CsHgScTeSe2 in Cmcm by HSEsol, of the electrons alone, at long wavelengths -> birefringence 0.667, optical index n 2.520
Ta2Mo2O11 in C2/m by r2SCAN, of the electrons alone, at long wavelengths -> birefringence 0.259, optical index n 2.185
breyite (CaSiO3) in P-1 by r2SCAN, of the electrons alone, at long wavelengths -> birefringence 0.030, optical index n 1.674; vs experimental value: size of the birefringence 0.014 (wollastonite, at 589 nm, gamma minus alpha), refractive index 1.61 (wollastonite, average index)
MnTiO4 in Cmmm by PBEsol+U, on the structure from r2SCAN+U, of the electrons alone, at long wavelengths -> birefringence 0.275, optical index n 3.073
lutetium tungsten oxide Lu₂W₂O₉ in Cmce by r2SCANh, of the electrons alone, at long wavelengths -> birefringence 0.089, optical index n 1.742
lead zirconium oxide PbZrO₄ in P2/c by PBE0, of the electrons alone, at long wavelengths -> birefringence 0.073, optical index n 2.187
Ga₂SiS in I4̄2d by r2SCAN, of the electrons alone, at long wavelengths -> birefringence 0.123, optical index n 3.192
bismuth gallium oxide BiGaO₃ in Pc by r2SCAN, of the electrons alone, at long wavelengths -> birefringence 0.195, optical index n 2.245
cesium aluminum oxide CsAlO₂ in I4/mmm by r2SCAN0, of the electrons alone, at long wavelengths -> birefringence 0.023, optical index n 1.653